Computed values

Within r²SCAN, C15 ZrMo₂ is found to have a V_zz(Zr) of 0.00 ×10²¹ V/m², a V_zz(Mo) of 0.80 ×10²¹ V/m², an EFG asymmetry parameter η at the Mo site of 0.00, a Mo quadrupolar coupling magnitude of 0.425 MHz and a highest pure quadrupole resonance frequency of molybdenum of 0.128 MHz.

Within r²SCAN, Co1 Hf1 P1 (Pnma) is found to have a B_0 of 220 GPa.

Within a learned potential, amorphous Si₀.₅₂Al₀.₄₈OxNy (N/(N+O) = 0.15) is found to have a ρ_mass of 2.651 g/cm3, an atomic density of 79.052 atoms/nm³ and a mean cationic coordination number of 4.145.

Within r2SCAN shifted to the HSE06 gap, NaCaFeH6 (F-43m) is found to have an E_onset (direct absorption, α = 10/μm) of 5.41 eV, an α at 589 nm (direct transitions only) of 0.00 per μm and a theoretical maximum power conversion efficiency of a 0.5 μm thick solar cell from direct absorption of 0.7 %.

Within r²SCAN, CaMg5Ga2 (Immm) is found to have a maximum phonon energy of 38 meV.

Within r2SCAN+rVV10, Fm3̄m MgSe (100) covered by P3̄m1 PtSe₂ (0001) (remark: this method failed a lab check: work of separation) is found to have a W_sep of 0.309 J/m2.

Within GGA-PBEsol, Ti2 Zn1 (P6̄2m) is found to have a lowest q = 0 optical phonon frequency ν_opt (minus sign if imaginary) of 123.2 cm-1.

Within r²SCAN, Ho2 S5 Zr1 (Pnma) is found to have a frequency of the strongest IR mode of 206 cm-1, an intensity of the strongest IR band of 999 km/mol, a ΣI_IR of 4194 km/mol and a highest polar longitudinal optical phonon frequency of 367 cm-1.

Within r²SCAN, a (102)-oriented surface of Ga1 Mn1 Se3 (Pnma) (terminated by Se over Se) is found to have an outward relaxation of surface Se atoms relative to the slab center of -0.11 Å.

Gd1 H2 I4 U1 (P6̄m2) was studied in r2SCAN+rVV10, where its energy above hull (E_hull) equals 1 meV atom⁻¹, its E_coh per atom equals 3.81 eV/atom, its mass per unit volume equals 6.80 g/cm3 and its E_form (SOC) equals -1.187 eV/atom.

A (001)-oriented surface of Co5 Ga6 (Immm) (terminated by Co over CoGa₂) was studied in r²SCAN, where its surface energy per unit area equals 1.47 J/m2.

O5 Sr2 Ti2 (C2/m) was studied in r2SCAN+U, where its mean atomic volume equals 13.6 Å^3/atom.

As4 Ca1 Ga2 Sn1 (I4̄2m) was studied in r2SCAN+rVV10, where its total magnetic moment per atom equals 0.00 Bohr magnetons per atom.

Within r2SCAN with spin–orbit coupling, CB electrons in As1 Ca1 N1 Sr2 (Imma) (remark: The undoped crystal's own electrons and holes change the coefficient by 10 μV/K or more up to 10¹⁸ per cm³ at 900 K, and the second set's often at heavier doping and lower temperature too. Those values hang on the gap, and on giving electrons and holes the same relaxation time. r2SCAN usually makes a gap too narrow. HSE06 gives these bands a gap of 1.09 eV) is found to have a S at carrier concentration 1e+18 cm⁻³ and T = 300 K of -322 μV/K, a S at carrier concentration 1e+19 cm⁻³ and T = 300 K of -144 μV/K and a S at carrier concentration 1e+20 cm⁻³ and T = 300 K of -45 μV/K.

Interstitial tellurium (Teᵢ) in ordered CdTe₀.₇₅Se₀.₂₅ (R3m) (in the growth that favours it most) was studied in r2SCAN+rVV10 with HSE06 band edges, where its defect formation energy at mid-gap equals 1.45 eV.

Cu4 In7 Y3 (C2/m) was studied in r²SCAN, where its avg. Bader vol. (Y) equals 17.2 Å³, its avg. Bader vol. (Cu) equals 17.8 Å³ and its avg. Bader vol. (In) equals 24.5 Å³.

A self-trapped electron in Rb2CuTaSe4 (Fddd) was studied in r2SCAN+rVV10 (remark: no self-trapped carrier was found), where its self-trapping energy equals 0.00 eV.

Within r²SCAN, Co1 K1 Rh1 Se3 (P2₁/m) is found to have a Co quadrupolar coupling magnitude of 45.3 MHz, a highest pure quadrupole resonance frequency of cobalt of 9.42 MHz, a V_zz(Rh) of 1.42 ×10²¹ V/m² and an EFG asymmetry parameter η at the Rh site of 0.31.

Fe2 O6 Sc1 Ti1 (R3) was studied in r2SCAN+U shifted to the HSE06 gap, where its refractive index for 589 nm light polarised normal to the c axis equals 2.50 and its refractive index n_c at 589 nm equals 2.44.

Nb1 Rh2 V1 (P4/mmm) was studied in r²SCAN, where its reflectance at 450 nm equals 61 %, its reflectance at 550 nm equals 59 %, its reflectance at 633 nm equals 60 % and its reflectance at 650 nm equals 59 %.

Within r²SCAN, Al2 Pt2 Zn1 (P3̄m1) is found to have a Pt-5d N(E_F) per eV per Pt atom of 0.18, a Zn-3d N(E_F) per eV per Zn atom of 0.013 and an Al-3p N(E_F) per eV per Al atom of 0.33.

RuCu5Pd3 (Imm2) was studied in GGA-PBEsol, where its mass per unit volume equals 10.63 g/cm3, its mean nearest-neighbour distance equals 2.586 Å, its lattice parameter a equals 3.597 Å, its b-axis length equals 8.038 Å, its c-axis length equals 7.972 Å and its average Ru-site bond length (12 nearest neighbors) equals 2.632 Å.

Cl1 Mo1 S3 Se1 (P1̄) was studied in r2SCAN+rVV10, where its mean atomic volume equals 22.3 Å^3/atom.

Ga3 Ir1 Sc3 (C2/m) was studied in r²SCAN, where its DOS at E_F equals 0.52 per eV per atom.

Within r2SCAN+U, Mg1 Ni1 O2 (I4₁/amd) is found to have a magnesium phonon band centre of 344 cm-1, a nickel phonon band centre of 234 cm-1 and an oxygen phonon band centre of 440 cm-1.

Within r²SCAN, Ag3 Pd4 Zn2 (C2/m) is found to have a theoretical band gap of 0.00 eV.

Within r2SCAN+rVV10 with HSE06 band edges, the silicon vacancy (VSi) in Cu2 Hg1 S1 Si1 Te3 (Cm) is found to have a ZPL energy for hole capture by the +1 charge state of 0.42 eV, a reorganisation energy λ for hole capture by a centre of charge +1 of 0.15 eV, a mean phonon energy E_ph for capture of a hole by the +1 charge state of 18 meV, a lower bound to the Huang-Rhys S factor for hole capture at a centre in charge state +1 of 8.2, a crossing-point barrier for nonradiative multiphonon hole capture by the center in charge state +1 of 0.12 eV and a luminescence peak if a centre of charge +1 captures a hole radiatively of 0.27 eV.

Within r²SCAN, Be1 Pt4 Si3 Th2 (P4̄m2) is found to have a reflectance at 450 nm of 43 %, a reflectance at 550 nm of 43 %, a reflectance at 633 nm of 45 % and a reflectance at 650 nm of 47 %.

Within r2SCAN+rVV10, C₁₇H₁₄ClIO₂S (P1̄) is found to have a V_zz(S) of -19.3 ×10²¹ V/m², an EFG asymmetry parameter η at the S site of 0.27, a S quadrupolar coupling magnitude of 32.4 MHz, a highest pure quadrupole resonance frequency of sulfur of 16.4 MHz, a V_zz(I) of 108 ×10²¹ V/m² and an EFG asymmetry parameter η at the I site of 0.05.

Mn5Al4Bi (P4/nmm) was studied in r²SCAN, where its mass per unit volume equals 6.03 g/cm3, its signed distance to the hull of all other phases (positive above) equals 69 meV atom⁻¹, its E_coh per atom equals 3.48 eV/atom and its D(E_F) equals 0.45 per eV per atom.

A (100)-oriented surface of Al1 Fe3 N4 (P4̄m2) was studied in r²SCAN, where its surface energy per unit area equals 1.96 J/m2.

A (101)-oriented surface of Al3 Fe2 Mn1 (P4/mmm) (10.8 Å film) was studied in GGA-PBEsol, where its WF equals 4.09 eV.